Calculated properties

| formula | space group | method | result |
|---|---|---|---|
| half-Heusler HfIrAs | - | MS0 | unit cell volume (12 atoms) 221.5 Å³ |
| W2Mo2Ge3Si5 | Pm | MACE-MPA-0 (machine-learned potential) | unit cell volume 170.5 Å³; number of formula units Z 1 |